Simulation summary

Within r2SCAN shifted to the HSE06 gap + spin-orbit coupling, BiO$_{12}$Pa$_{3}$Rb$_{4}$ (Im$\bar{3}$m) is found to have a coefficient of direct absorption for 589 nm light of 0.00 per μm and an ideal solar cell efficiency for a 0.5 μm thick absorber with direct absorption only of 5.7 %.

Within r2SCAN shifted to the HSE06 gap, WFeGe (F-43m) is found to have a coefficient of direct absorption for 589 nm light of 7.4 per μm and an ideal solar cell efficiency for a 0.5 μm thick absorber with direct absorption only of 8.9 %.